At the r2SCAN+U+rVV10 level, orthorhombic Co₂MnO₆ (space group #64) shows an electron mass within layers of 1.8 m_e, an electron density of states mass of 4.0 m_e, an effective density of conduction states at 300 K of 2e+20 per cm³, a distance to the next conduction band of its spin of 0.00 eV, a distance to the conduction bottom of the other spin of 0.22 eV and a hole mass of 1.9 m_e. At the r2SCAN+rVV10 level, RhSeF (space group C2/m) shows an electron mass within layers of 0.58 m_e, an electron density of states mass of 1.1 m_e, an effective density of conduction states at 300 K of 2.8e+19 per cm³, a distance to the next conduction band of 0.83 eV, a hole mass of 3.3 m_e and a hole mass within layers of 3.1 m_e. At the r2SCAN+rVV10 level, monoclinic Gd(C₂O₄)Cl·3H₂O (space group #14) shows an electron mass within layers of 5.3 m_e, an electron density of states mass of 7.8 m_e, an effective density of conduction states at 300 K of 5.5e+20 per cm³, a distance to the next conduction band of its spin of 0.00 eV, a distance to the conduction bottom of the other spin of 0.03 eV and a hole mass of 11 m_e. At the r2SCAN+rVV10 level, triclinic C₄F₉KO₃S (space group #2) shows an electron mass within layers of 2.2 m_e, an electron density of states mass of 3.1 m_e, an effective density of conduction states at 300 K of 1.4e+20 per cm³, a distance to the next conduction band of 0.01 eV, a hole mass of 18 m_e and a hole mass within layers of 12 m_e. At the r2SCAN+rVV10 level, triclinic O₂₁S₆Sb₂ (space group #2) shows an electron mass within layers of 2.9 m_e, an electron density of states mass of 5.2 m_e, an effective density of conduction states at 300 K of 2.9e+20 per cm³, a distance to the next conduction band of 0.00 eV, a hole mass of 4.1 m_e and a hole mass within layers of 4.0 m_e. According to r2SCAN+rVV10, monoclinic H₂MnS₂ (space group #12) has an electron mass within layers of 0.80 m_e, an electron density of states mass of 5.0 m_e, an effective density of conduction states at 300 K of 2.8e+20 per cm³, a distance to the next conduction band of its spin of 0.07 eV, a hole mass of 0.59 m_e and a hole mass within layers of 0.40 m_e.